Calculated properties

| crystal | space group | theory | remark | magnetic moment [μ_B/atom] |
|---|---|---|---|---|
| Al2Te2S | P-3m1 | r2SCAN+rVV10 | - | 0.00 |
| NaLa2Th2B | P-3m1 | DFT-r2SCAN | the magnetic order is undecided | 0.14 |
| ordered Hf0.5Zr0.5O2 | P21 | r2SCAN+rVV10 | - | 0.00 |
| Cu2CdGeSe2S2 | Pmn21 | DFT-r2SCAN | - | 0.00 |
| WFePt2 | P4/mmm | DFT-r2SCAN | - | 0.00 |
| rock-salt YSb | Fm-3m | DFT-r2SCAN | - | 0.00 |
| Cr2O5 | P212121 | r2SCAN+U | - | 0.29 |
| PrAuAl3 | I4mm | DFT-HSE06 | - | 0.41 |